α-GeTa3 by r²SCAN -> magnetic moment per atom 0.00 μ_B/atom